r2SCAN meta-GGA gives a neutral C vacancy in Mo2BC (Cmcm) (C-rich) an energy of formation of 0.0 eV.

r2SCAN meta-GGA gives Au2O3 (Fdd2) (at 600 K) a lattice thermal conductivity κ<sub>L</sub> in the a direction of 22 W/mK, a lattice thermal conductivity along [010] of 17 W/mK and a lattice thermal conductivity along [001] of 8.2 W/mK.

B3PW91 gives TeOBr<sub>4</sub> (I4/m) (on the lattice of WOBr4) a calculated energy gap of 1.3 eV.

r²SCAN+rVV10 with HSE06 band edges predicts that a Li substitutional on Zn (Li<sub>Zn</sub>) in ordered Mg<sub>0.5</sub>Zn<sub>0.5</sub>Se (R3m) (remark: further charges may be stable) has an E<sub>ZPL</sub> (electron capture, initial charge 0) of 2.19 eV, an E<sub>rel</sub> (e⁻ capture at q = 0) of 0.52 eV, an average phonon energy for electron capture in charge state 0 of 29 meV, a lower limit on the Huang–Rhys factor for electron capture by a center of charge 0 of 17.7, a classical NMP barrier (e⁻ capture, initial charge state 0) of 1.33 eV and an emission maximum assuming radiative electron capture by a center of charge 0 of 1.67 eV.

HSE06 with spin–orbit coupling gives Ag<sub>4</sub>SiO<sub>4</sub> (P4<sub>2</sub>/n) a S<sub>undoped</sub>(900 K) with DOS scattering of -870 uV/K.

r2SCAN meta-GGA gives a (001)-oriented film of La<sub>2</sub>SnO (about 9 Å thick (on the ordered crystal's own axes), with Y for the outermost La) (remark: doubtful) a work function of 3.7 eV.

r²SCAN with HSE06 band edges predicts that Ge-site vanadium in AsGe₂Hg₂P₃ (#5) (growth conditions giving the lowest defect formation energy) has a ΔH<sub>f</sub> (E<sub>F</sub> = E<sub>VBM</sub> + E<sub>g</sub>/2) of 1.80 eV.

r2SCAN meta-GGA predicts that CaCN2 (R-3m) has an electron polaron coupling constant α of 2.21, a polaron binding energy for electrons of 136 meV, an electron polaron effective mass of 0.95 m_e, a hole Fröhlich parameter α<sub>h</sub> of 3.03, a polaron binding energy E<sub>p</sub> (holes) of 183 meV and a polaron-renormalised hole mass of 2.1 m_e.

r²SCAN with spin–orbit coupling gives SrSnS2 (P21/c) a Seebeck coefficient S of the undoped material in its most conductive direction at 900 K of -383 uV/K, an intrinsic Seebeck coefficient along the second most conductive axis at 900 K of 482 uV/K and an intrinsic S at T = 900 K along the principal axis with the smallest σ of 229 uV/K.

r²SCAN+U gives TlFeTeO6 (P-31c) a volume per atom of 12 Å3/atom.

r²SCAN with HSE06 band edges gives a C substitutional on O (C<sub>O</sub>) in Y<sub>6</sub>SeO<sub>12</sub> (R-3) (site 18f at 0.03 0.23 0.4, in equilibrium with the phases into which the crystal would decompose) (remark: further charges may be stable) an E<sub>f</sub>(q = +4, E<sub>F</sub> = E<sub>VBM</sub>) of 1.89 eV, an E<sub>f</sub>(q = +3, E<sub>F</sub> = E<sub>VBM</sub>) of 3.86 eV, an E<sub>f</sub>(q = +2, E<sub>F</sub> = E<sub>VBM</sub>) of 5.45 eV, an E<sub>f</sub>(q = +1, E<sub>F</sub> = E<sub>VBM</sub>) of 7.93 eV and an E<sub>f</sub>(q = 0, E<sub>F</sub> = E<sub>VBM</sub>) of 9.70 eV.

r2SCAN meta-GGA gives half-Heusler TiNiSn (F-43m) a stiffness matrix element C33 of 247 GPa, a stiffness matrix element C44 of 73.0 GPa and a stiffness matrix element C66 of 73.0 GPa.

r2SCAN meta-GGA gives CuGaSn (R-3m) a magnitude of C<sub>Q</sub>(Ga) of 7.87 MHz, a Ga NQR frequency ν<sub>NQR</sub> (highest line) of 3.93 MHz, a principal component of the electric field gradient at the tin site of 6.46 ×10²¹ V/m² and an asymmetry parameter η of the Sn EFG tensor of 0.00.

r2SCAN meta-GGA gives NaTi<sub>3</sub>N<sub>4</sub> (R-3m) a mass density of 4.48 g/cc, a signed distance to the hull of all other phases (positive above) of 11 meV atom⁻¹, a crystal binding energy relative to isolated atoms of 5.88 eV atom⁻¹ and a density of states at the Fermi level of 0.28 per eV per atom.

r²SCAN+rVV10 gives the W<sub>2</sub>C(010)/Ti<sub>3</sub>AlC(110) interface an ideal work of separation (W<sub>sep</sub>) of 5.32 J/m2, a closest atomic contact across the interface of 2.01 Å and a junction contact potential of 1.46 eV.

r²SCAN+rVV10 gives the Ta<sub>2</sub>GaC(0001)/GaF<sub>3</sub>(01-12) interface a closest atomic contact across the interface of 2.03 Å and an interfacial dipole of -1.78 eV.

r²SCAN+rVV10 gives RbLiPtBr<sub>6</sub> (P312) an average net Bader charge per Rb atom of 0.87 e, an average net Bader charge per Li atom of 0.90 e, an average net Bader charge per Pt atom of 0.70 e and an average net Bader charge per Br atom of -0.41 e.

r²SCAN+U predicts that the (001) surface of NiV2O6 (P-1) (on: anion) has an E<sub>ads</sub>(H) on an anion of -1.06 eV.

r2SCAN meta-GGA gives Ag<sub>6</sub>AuBi (P-6m2) a density of states at the Fermi energy including spin-orbit interaction of 0.23 per eV per atom.

r²SCAN+rVV10 gives Fr<sub>2</sub>CuAsBr<sub>6</sub> (Fm-3m) a volume per atom of 30 Å3/atom.

BEEF-vdW predicts that In<sub>3</sub>Ga<sub>4</sub>P<sub>3</sub>Sb<sub>4</sub> (R3m) (+0.75% uniaxial strain along [0001]) has an elastic strain energy of 0.403 meV atom⁻¹ and a σ (uniaxial, tension positive) of 0.644 GPa.

r²SCAN+rVV10 gives C18H16N6 (P21/c) a valence-band separation E<sub>v1</sub> − E<sub>v2</sub> of 0.00 eV.

r2SCAN meta-GGA gives Ta<sub>2</sub>Pd<sub>9</sub>Al (P4/mmm) a real dielectric function ε<sub>1</sub>(633 nm) of 15 and an ε<sub>2</sub> at 633 nm of 39.

HSE06 hybrid DFT gives α-V<sub>2</sub>O<sub>5</sub> (Pmmn) (-1.5% biaxial strain in the (100) plane) a calculated energy gap of 3.3 eV. Experimentally, unstrained V2O5 (Pmmn) has a band gap of 2.23 eV.

r2SCAN meta-GGA predicts that PdCu<sub>5</sub>Al<sub>2</sub>(104) surface (P4/mmm) has a work function of 4.7 eV.

r2SCAN meta-GGA predicts that TaRuSi (P-62m) has an Im ε<sub>inter</sub> at ħω = 0.5 eV of 49, an Im ε<sub>inter</sub> at ħω = 0.75 eV of 53, an Im ε<sub>inter</sub> at ħω = 1 eV of 28, an Im ε<sub>inter</sub> at ħω = 1.25 eV of 29, an Im ε<sub>inter</sub> at ħω = 1.5 eV of 23 and an Im ε<sub>inter</sub> at ħω = 2 eV of 28.

r²SCAN+rVV10 with HSE06 band edges predicts that CuInSe<sub>2</sub>(110) with a Ni<sub>2</sub>Si(101) overlayer (remark: this method failed a lab check: a barrier's change between two metals on one substrate) has an n-SBH of -0.230 eV and a p-SBH of 0.971 eV.

r²SCAN with HSE06 band edges predicts that the Y vacancy (V<sub>Y</sub>) in Y<sub>2</sub>(CN<sub>2</sub>)<sub>3</sub> (C2/m) (remark: further charges may be stable) has an E<sub>ZPL</sub> (electron capture, initial charge -2) of 1.73 eV, an E<sub>rel</sub> (e⁻ capture at q = -2) of 0.65 eV, an average phonon energy for electron capture in charge state -2 of 52 meV, a lower limit on the Huang–Rhys factor for electron capture by a center of charge -2 of 12.6, a classical NMP barrier (e⁻ capture, initial charge state -2) of 0.44 eV and an emission maximum assuming radiative electron capture by a center of charge -2 of 1.08 eV.

GAM predicts that CaFeOSe (P2<sub>1</sub>) (remark: doubtful: it includes the strain energy of another functional's geometry) has an E<sub>f</sub> of -1.2 eV atom⁻¹.

r2SCAN meta-GGA gives TiPdCuAu (I-4m2) a Ti 3d projected DOS at the Fermi level (states/eV per Ti atom) of 1.03, a Pd 4d projected DOS at the Fermi level (states/eV per Pd atom) of 0.18, a Cu 3d projected DOS at the Fermi level (states/eV per Cu atom) of 0.12 and an Au 5d projected DOS at the Fermi level (states/eV per Au atom) of 0.085.

r2SCAN meta-GGA predicts that Ni₃AuN (Cmmm, #65) has an E<sub>f</sub> of 0.0 eV atom⁻¹.

HSE06 hybrid DFT gives Ti<sub>2</sub>Se<sub>3</sub> (Cc) a maximum absolute site-projected moment within Ti spheres of 0.80 μ_B.